Compound & Space group & Case & Method & Surface energy [J/m^2] \\
\hline
NaGe3SbTe5 & R3m & (11-20) surface plane & r²SCAN+rVV10 & 0.46 \\